Calculated properties

LaSc2Pt4Al (R-3m, no. 166) by r²SCAN => absolute value of the nuclear quadrupole coupling constant of scandium 21.4 MHz, highest NQR transition frequency for Sc 4.59 MHz, zz component of the Al electric-field-gradient tensor in its principal axis system -0.11 ×10²¹ V/m², ηQ(Al) 0.00, absolute value of the nuclear quadrupole coupling constant of aluminum 0.395 MHz, highest NQR transition frequency for Al 0.118 MHz
HfZr6Ti (Amm2) by r²SCAN => absolute value of the nuclear quadrupole coupling constant of titanium 9.14 MHz, highest NQR transition frequency for Ti 1.96 MHz
C22H18CuN2O18Yb2 (P-1, no. 2) by r2SCAN+rVV10 => absolute value of the nuclear quadrupole coupling constant of copper 48.5 MHz, highest NQR transition frequency for Cu 25.2 MHz
SrPd3Al2 (Cmcm) by r²SCAN => absolute value of the nuclear quadrupole coupling constant of aluminum 2.75 MHz, highest NQR transition frequency for Al 0.761 MHz
SbAsTeSe2 (R3m, no. 160) by r2SCAN+rVV10 => absolute value of the nuclear quadrupole coupling constant of arsenic 1.54 MHz, highest NQR transition frequency for As 0.772 MHz, zz component of the Te electric-field-gradient tensor in its principal axis system -9.66 ×10²¹ V/m², ηQ(Te) 0.00
MgGeWO6 (P-31c) by r²SCAN => absolute value of the nuclear quadrupole coupling constant of germanium 0.614 MHz, highest NQR transition frequency for Ge 0.102 MHz, zz component of the W electric-field-gradient tensor in its principal axis system 16.2 ×10²¹ V/m², ηQ(W) 0.00, zz component of the O electric-field-gradient tensor in its principal axis system 4.39 ×10²¹ V/m², ηQ(O) 0.83
Ti2VO6 (Pnnm, no. 58) by r2SCAN+U => absolute value of the nuclear quadrupole coupling constant of vanadium 2.02 MHz, highest NQR transition frequency for V 0.430 MHz
HfZr2As3 (Immm, no. 71) by r²SCAN => absolute value of the nuclear quadrupole coupling constant of zirconium 2.98 MHz, highest NQR transition frequency for Zr 0.893 MHz
BaNd2MnS5 (I4/mcm, no. 140) by r²SCAN => absolute value of the nuclear quadrupole coupling constant of manganese 29.3 MHz, highest NQR transition frequency for Mn 8.80 MHz
NbIr3In2 (P4/mmm, no. 123) by r²SCAN => absolute value of the nuclear quadrupole coupling constant of indium 78.7 MHz, highest NQR transition frequency for In 13.1 MHz
KZnP (P63/mmc, no. 194) by r²SCAN => absolute value of the nuclear quadrupole coupling constant of zinc 42.4 MHz, highest NQR transition frequency for Zn 12.7 MHz, zz component of the P electric-field-gradient tensor in its principal axis system -1.67 ×10²¹ V/m², ηQ(P) 0.00
MgMn3CrO8 (Cm, no. 8) by r2SCAN+U => absolute value of the nuclear quadrupole coupling constant of chromium 8.19 MHz, highest NQR transition frequency for Cr 4.35 MHz
MgZr2Pd3 (P4/mmm, no. 123) by r²SCAN => absolute value of the nuclear quadrupole coupling constant of zirconium 4.26 MHz, highest NQR transition frequency for Zr 1.28 MHz
CsBaCoF6 (Imma, no. 74) by r2SCAN+U => absolute value of the nuclear quadrupole coupling constant of barium 57.1 MHz, highest NQR transition frequency for Ba 31.4 MHz, zz component of the Co electric-field-gradient tensor in its principal axis system 19.3 ×10²¹ V/m², ηQ(Co) 0.72, absolute value of the nuclear quadrupole coupling constant of cobalt 196 MHz, highest NQR transition frequency for Co 39.8 MHz
C14H14BrNO2 (Cc, no. 9) by r2SCAN+rVV10 => absolute value of the nuclear quadrupole coupling constant of bromine 527 MHz, highest NQR transition frequency for Br 264 MHz
BaRu2Al9 (P6/mmm, no. 191) by r²SCAN => absolute value of the nuclear quadrupole coupling constant of ruthenium 21.8 MHz, highest NQR transition frequency for Ru 6.55 MHz
LaNbGe (P4/nmm) by r²SCAN => absolute value of the nuclear quadrupole coupling constant of niobium 7.90 MHz, highest NQR transition frequency for Nb 1.32 MHz, zz component of the Ge electric-field-gradient tensor in its principal axis system -0.06 ×10²¹ V/m², ηQ(Ge) 0.00, absolute value of the nuclear quadrupole coupling constant of germanium 0.301 MHz, highest NQR transition frequency for Ge 0.050 MHz
Sr2CaAl2P4 (C2/m) by r²SCAN => absolute value of the nuclear quadrupole coupling constant of calcium 4.02 MHz, highest NQR transition frequency for Ca 0.861 MHz, zz component of the Al electric-field-gradient tensor in its principal axis system -2.00 ×10²¹ V/m², ηQ(Al) 0.28, absolute value of the nuclear quadrupole coupling constant of aluminum 7.09 MHz, highest NQR transition frequency for Al 2.09 MHz
KRu2P2 (I4/mmm) by r²SCAN => absolute value of the nuclear quadrupole coupling constant of ruthenium 83.1 MHz, highest NQR transition frequency for Ru 24.9 MHz, zz component of the P electric-field-gradient tensor in its principal axis system -1.08 ×10²¹ V/m², ηQ(P) 0.00
LaSc2Ag2In2 (R-3m) by r²SCAN => absolute value of the nuclear quadrupole coupling constant of scandium 9.59 MHz, highest NQR transition frequency for Sc 2.05 MHz, zz component of the Ag electric-field-gradient tensor in its principal axis system 1.90 ×10²¹ V/m², ηQ(Ag) 0.00, zz component of the In electric-field-gradient tensor in its principal axis system -4.05 ×10²¹ V/m², ηQ(In) 0.00
SmNiGa (Pnma, no. 62) by r²SCAN => absolute value of the nuclear quadrupole coupling constant of gallium 15.4 MHz, highest NQR transition frequency for Ga 7.70 MHz
TiNiPt6 (P4/mmm, no. 123) by r²SCAN => absolute value of the nuclear quadrupole coupling constant of nickel 39.9 MHz, highest NQR transition frequency for Ni 20.0 MHz
Sc2MnRu5B2 (P4/mbm) by r²SCAN => absolute value of the nuclear quadrupole coupling constant of manganese 18.6 MHz, highest NQR transition frequency for Mn 5.57 MHz, zz component of the B electric-field-gradient tensor in its principal axis system 0.14 ×10²¹ V/m², ηQ(B) 0.62, absolute value of the nuclear quadrupole coupling constant of boron 0.138 MHz, highest NQR transition frequency for B 0.073 MHz
CoRuS4 (P21/c, no. 14) by r²SCAN => absolute value of the nuclear quadrupole coupling constant of ruthenium 37.0 MHz, highest NQR transition frequency for Ru 9.99 MHz